{"compound": "Y2ScNi9", "space_group": "R-3m, no. 166", "method": "DFT (r2SCAN)", "magnetic polarization J [T]": 0.15, "Fermi-level spin polarization [%]": -34}
{"compound": "CrIr3", "space_group": "Pm-3m, no. 221", "method": "DFT (r2SCAN)", "magnetic polarization J [T]": 0.28, "Fermi-level spin polarization [%]": 46}
{"compound": "La3MnBi5", "space_group": "P63/mcm", "method": "r2SCAN+rVV10", "magnetic polarization J [T]": 0.17, "Fermi-level spin polarization [%]": 28}
{"compound": "LaPuBr6", "space_group": "R-3, no. 148", "method": "r2SCAN+rVV10", "magnetic polarization J [T]": 0.21}